TiFeRhPt [I4̄m2, no. 119] by r2SCAN meta-GGA -> energy above the hull (EAH) 32 meV atom⁻¹, E_coh 5.78 eV per atom, electronic density of states at the Fermi level N(EF) 0.66 per eV per atom, Sommerfeld constant without mass enhancement 6.24 mJ/(mol K²), calculated density 11.76 g/cc, formation energy with SOC -0.656 eV per atom
Sr₅Sn₃ [I4/mcm, no. 140] by r2SCAN meta-GGA -> energy above the hull (EAH) 4 meV atom⁻¹, E_coh 3.10 eV per atom, electronic density of states at the Fermi level N(EF) 0.17 per eV per atom, Sommerfeld constant without mass enhancement 3.28 mJ/(mol K²), calculated density 4.33 g/cc, formation energy with SOC -0.761 eV per atom
FeNi2Cu [P4/mmm] by r2SCAN meta-GGA -> energy above the hull (EAH) 70 meV atom⁻¹, E_coh 4.49 eV per atom, electronic density of states at the Fermi level N(EF) 0.60 per eV per atom, Sommerfeld constant without mass enhancement 5.68 mJ/(mol K²), calculated density 8.89 g/cc
Fe₅Co₃ [C2/m, no. 12] by r2SCAN meta-GGA -> energy above the hull (EAH) 27 meV atom⁻¹, E_coh 4.84 eV per atom, electronic density of states at the Fermi level N(EF) 0.35 per eV per atom, Sommerfeld constant without mass enhancement 6.72 mJ/(mol K²), calculated density 8.26 g/cc
Pt₂ZnSi₂ [C2/m, no. 12] by r2SCAN meta-GGA -> energy above the hull (EAH) 51 meV atom⁻¹, E_coh 4.97 eV per atom, electronic density of states at the Fermi level N(EF) 0.27 per eV per atom, Sommerfeld constant without mass enhancement 3.15 mJ/(mol K²), calculated density 10.59 g/cc, formation energy with SOC -0.522 eV per atom
PdCu₅Al₂ [Pbam, no. 55] by r2SCAN meta-GGA -> energy above the hull (EAH) 41 meV atom⁻¹, E_coh 4.14 eV per atom, electronic density of states at the Fermi level N(EF) 0.33 per eV per atom, Sommerfeld constant without mass enhancement 6.24 mJ/(mol K²), calculated density 7.93 g/cc
alpha-RhBi₂ by r2SCAN meta-GGA -> energy above the hull (EAH) 0.0 meV atom⁻¹, E_coh 3.56 eV per atom, electronic density of states at the Fermi level N(EF) 0.17 per eV per atom, Sommerfeld constant without mass enhancement 1.23 mJ/(mol K²), calculated density 11.63 g/cc, formation energy with SOC -0.163 eV per atom [observed: density = 11.86 g/cm³ (α, pycnometric)]
La₂IrSi₃ [P6/mmm, no. 191] by r2SCAN meta-GGA -> energy above the hull (EAH) 0.0 meV atom⁻¹, E_coh 5.82 eV per atom, electronic density of states at the Fermi level N(EF) 0.33 per eV per atom, Sommerfeld constant without mass enhancement 4.62 mJ/(mol K²), calculated density 7.06 g/cc, formation energy with SOC -0.989 eV per atom